formula & space group & functional & remark & result \\
\hline
antimonene monolayer/TiN(100) & - & r²SCAN+rVV10 with HSE06 band edges & this method failed a lab check: a barrier's change between two contacts, against spectra & Schottky barrier to the conduction band 0.272 eV; Schottky barrier to the valence band 1.20 eV \\
Y-Zr compound YZr$_{2}$ & Cmcm, orthorhombic & r2SCAN meta-GGA & - & elastic shear modulus 29.7 GPa; Young's modulus 77.6 GPa; negative ratio of transverse to axial strain 0.31; crystallographic density D$_{x}$ 5.73 g/cm3; bulk modulus B 63.8 GPa; elastic anisotropy index Aᵁ 1.0 \\
Ti-Ir-Zn compound Ti$_{4}$Ir$_{3}$Zn & Fmmm, orthorhombic & r2SCAN meta-GGA & - & elastic shear modulus 67.8 GPa; Young's modulus 183 GPa; negative ratio of transverse to axial strain 0.35; crystallographic density D$_{x}$ 11.6 g/cm3; bulk modulus B 206 GPa; elastic anisotropy index Aᵁ 0.53 \\
MgMn2C & P63/mmc & r2SCAN meta-GGA & - & mean atoms-in-molecules (AIM) charge on Mg 1.38 e; mean atoms-in-molecules (AIM) charge on Mn 0.03 e; mean atoms-in-molecules (AIM) charge on C -1.44 e \\
ErCa$_3$LiO$_5$ & I$\bar{4}$, No. 82 & r2SCAN meta-GGA & - & crystallographic density D$_{x}$ 4.74 g/cm3 \\
InBPAs & Pmm2, orthorhombic & r2SCAN meta-GGA & - & lowest zone-centre optic mode frequency (negative when imaginary) 30.52 cm^-1 \\
Ru-Rh-In compound RuRhIn$_{2}$ & Fm$\bar{3}$m, cubic & r²SCAN+rVV10 & - & E$_{form}$ -0.30 eV/atom \\
Ca-Au-Ga compound Ca$_{8}$AuGa$_{2}$ & C2/m, monoclinic & r2SCAN meta-GGA & - & stiffness matrix element C$_{11}$ 42.5 GPa; stiffness matrix element C$_{12}$ 18.8 GPa; stiffness matrix element C$_{13}$ 17.5 GPa; stiffness matrix element C$_{22}$ 58.0 GPa; stiffness matrix element C$_{23}$ 20.4 GPa; stiffness matrix element C$_{33}$ 49.3 GPa \\
Ge$_{2}$SiSe$_{4}$ & P2$_{1}$/c, monoclinic & r²SCAN+rVV10 and r²SCAN & - & average energy of the polar longitudinal-optic modes 19 meV \\
Fr$_{2}$MnTe$_{2}$ (francium manganese telluride) & Ibam, orthorhombic & r²SCAN+rVV10 & - & net spin moment 0.00 μB per atom \\
Ca-Ag-Sn compound CaAgSn & P$\bar{6}$m2, hexagonal & r2SCAN meta-GGA & - & EFG V$_{zz}$ (Sn) 19.8 ×10²¹ V/m²; η$_{Q}$(Sn) 0.00 \\
RbGaZrBr$_{6}$ (rubidium gallium zirconium bromide) & P$\bar{3}$1c, trigonal & r2SCAN meta-GGA & - & r²SCAN bandgap excluding SOC 2.36 eV \\